Task: estimate the r²SCAN result for triclinic Y₃CuO₆ (space group P-1) (remark: without LO-TO splitting).
Answer: top optical phonon 639 cm⁻¹

Task: estimate the SOGGA result for a neutral Ru-on-Al antisite defect (next to 8 Al, 4 Co, 1 Cu and 1 Ru) in tetragonal RuCo₃CuAl₃ (space group P4mm) (32 atoms per supercell, pure elements as reference) (remark: doubtful: it includes the strain energy of another functional's geometry).
Answer: defect formation energy 0.98 eV

Q: What does r²SCAN give for Zr6CoRh5 (space group Immm)?
A: The states at the Fermi level is 0.80 per eV per atom.

Task: estimate the r²SCAN+U result for CaV2O4 (space group C2221).
Answer: highest mode slope 3.3 cm-1/GPa, highest mode Gruneisen parameter 0.93, least Gruneisen parameter of modes from 50 cm-1 0.62 and bulk modulus 183 GPa

Q: What does r²SCAN+U give for a configurationally random alloy of Gd₀.₈₇₅Y₀.₁₂₅VO₃ (space group Pnma)?
A: The volume is 11.5 Å³ per atom.

Q: What does r²SCAN give for Y2MgHfN (space group P4/mmm)?
A: The field gradient Vzz (Hf) is -60.5 ×10²¹ V/m², the field gradient's asymmetry (Hf) is 0.00, the quadrupole coupling size (Hf) is 4929 MHz, the highest NQR line (Hf) is 1056 MHz, the field gradient Vzz (N) is -2.26 ×10²¹ V/m² and the field gradient's asymmetry (N) is 0.00.

Task: estimate the HSE result for monoclinic Pa₂CTe₂ (space group C2/m).
Answer: sizes of the largest moments within atomic spheres (Pa) 0.72 μB

Q: What does r²SCAN give for tetragonal PuRhIrGe₂ (space group I-4m2)?
A: The field gradient Vzz (Ge) is 4.76 ×10²¹ V/m², the field gradient's asymmetry (Ge) is 0.34, the quadrupole coupling size (Ge) is 22.6 MHz and the highest NQR line (Ge) is 3.73 MHz.